Simulation summary

Task: estimate the revPBE+D3(BJ) result for hexagonal close-packed Al.
Answer: unit-cell volume 30.41 Å³ and number of atoms in the cell 2

Task: estimate the r²SCAN result for MnTi6Ge (Pmmn).
Answer: volume of the unit cell (Z = 2) 263.0 Å³ and volume per atom 16.44 Å³

Q: What does PET-MAD-S 1.6 (machine-learned potential) give for Cu2InAlSeS3 (P1)?
A: The volume of the conventional unit cell is 164.1 Å³ and the number of formula units Z is 1.

Task: estimate the SevenNet-0 (machine-learned potential) result for MnYO3 (R3) (remark: not the ground state).
Answer: unit cell volume (hexagonal axes, Z = 6) 362.9 Å³